First-principles data

SnSi2Ge3 (space group P3m1, trigonal) / PBEsol / volume of the conventional unit cell (Z = 1): 142.5 Å³
HgZn3S4 (space group P-43m, cubic) / r²SCAN / cell volume V: 168.2 Å³ / number of atoms in the cell: 8
Y4PdTe2Se (space group P2/m, monoclinic) / r²SCAN+rVV10 / unit cell volume (Z = 1): 213.3 Å³
SnSi3C2Ge2 (space group P3m1, trigonal) / PBEsol / conventional cell volume: 134.4 Å³ / number of formula units Z: 1
GeBi2Te4 (space group I-4m2, tetragonal) / LDA / volume of the unit cell (Z = 2): 446.4 Å³
SrNiS3 (space group P63/mmc) / r²SCAN / volume of the unit cell: 203.1 Å³ / number of atoms in the cell: 10
C38-type manganese aluminum germanide / PBEsol / cell volume (6 atoms): 86.34 Å³ / volume per atom: 14.39 Å³
ZrSn3Se8 (space group R-3m, rhombohedral) / r²SCAN / volume of the unit cell (hexagonal axes): 980.1 Å³ / number of atoms in the cell: 36
Mg2Zn2SnGeO8 (space group C2/m, monoclinic) / r²SCAN+rVV10 / cell volume V: 301.7 Å³ / number of formula units Z: 2
MgSbO2Cl (space group P2_1/m, monoclinic) / HSE06+D3 / cell volume: 154.8 Å³ / number of atoms in the cell: 10
Ga3Al2InN3P3 (space group P31m, trigonal) / LDA / unit cell volume: 187.0 Å³ / number of formula units Z: 1
TiSnTe (space group P4/nmm, tetragonal) / AM05 / unit cell volume: 129.7 Å³ / number of atoms in the cell: 6 / volume per atom: 21.62 Å³